First-principles data

revTPSS predicts that CsBrF6 (cesium hexafluorobromate) in R-3m has a volume of the unit cell (hexagonal axes) of 467.8 Å³ and a number of atoms in the cell of 24.
r²SCAN predicts that LaPd2Si2 in I4/mmm has a volume of the conventional unit cell (Z = 2) of 182.9 Å³.
PBE+D3(BJ) predicts that TaMo3S4Se4 in P3m1 has a unit cell volume of 226.4 Å³, a number of atoms in the cell of 12 and a volume per atom of 18.86 Å³.
r²SCAN gives LiZn3 in P63/mmc a unit-cell volume of 110.4 Å³ and a number of formula units Z of 2.
GGA-PBE predicts that Ni2P4Zr9 in P4/mbm has a unit cell volume (30 atoms) of 536.1 Å³.
GGA-PBEsol predicts that Mo4N2PSn in P-6m2 has a cell volume of 109.3 Å³ and a number of atoms in the cell of 8.
DFT-LDA predicts that CuInSn2 in P4/mmm has a cell volume V of 85.39 Å³ and a number of atoms in the cell of 4.
GGA-PBEsol predicts that GeO2 (germania) in C2/m has a cell volume (18 atoms) of 179.2 Å³ and a volume per atom of 9.953 Å³.
r2SCAN+U predicts that BaF25Np6 in R-3m has a conventional cell volume (hexagonal axes) of 1400 Å³ and a number of atoms in the cell of 96.
r²SCAN gives GaPd2U in Pnma a unit cell volume (16 atoms) of 301.0 Å³ and a volume per atom of 18.81 Å³.
optB88-vdW predicts that HfO2 in Pca21 has a unit cell volume of 135.7 Å³, a number of formula units Z of 4 and a volume per atom of 11.31 Å³.
optB88-vdW gives MoRe3Te8 in P-6m2 a unit cell volume of 332.8 Å³ and a number of atoms in the cell of 12.